Computed values

We ran r2SCAN+rVV10 on amorphous HfSiO4 (remark: a learned potential made the glass) and found that its vibrational entropy at 300 K is 2.12 k_B per atom and its energy of zero-point motion is 85.8 meV/atom. When a-Te-S-P-Ge (33 at.% S, 15 at.% P and 5 at.% Ge, balance Te) is calculated with r2SCAN+rVV10 (remark: a learned potential made the glass; the alloy has partly unmixed), the vibrational entropy at 300 K is 4.79 k_B per atom and the energy of zero-point motion is 32.2 meV/atom. When a-Si36.3Y2.3O31.9N29.5 is calculated with r2SCAN+rVV10 (remark: a learned potential made the glass), the vibrational entropy at 300 K is 1.44 k_B per atom and the energy of zero-point motion is 106 meV/atom. We ran r2SCAN+rVV10 on amorphous Si64C29O7 at 2.610 g/cm³ (remark: a learned potential made the glass) and found that its vibrational entropy at 300 K is 1.68 k_B per atom and its energy of zero-point motion is 85.5 meV/atom. When Mo-Ni-W metallic glass (27 at.% Ni and 27 at.% W, balance Mo) is calculated with r2SCAN (remark: a learned potential made the glass), the vibrational entropy at 300 K is 4.07 k_B per atom and the energy of zero-point motion is 31.1 meV/atom. When a-Te-S-Ge (28 at.% S and 20 at.% Ge, balance Te) is calculated with r2SCAN+rVV10 (remark: a learned potential made the glass), the vibrational entropy at 300 K is 5.06 k_B per atom and the energy of zero-point motion is 27.9 meV/atom. When a-Si-Al-Te-O (cation ratio Si:Al:Te = 10:7:83) is calculated with r2SCAN+rVV10 (remark: a learned potential made the glass), the vibrational entropy at 300 K is 2.73 k_B per atom and the energy of zero-point motion is 67.0 meV/atom. When a-Se-Sb-Ge-Te (27 at.% Sb, 8 at.% Ge and 8 at.% Te, balance Se) is calculated with r2SCAN+rVV10 (remark: a learned potential made the glass), the vibrational entropy at 300 K is 5.33 k_B per atom and the energy of zero-point motion is 23.1 meV/atom.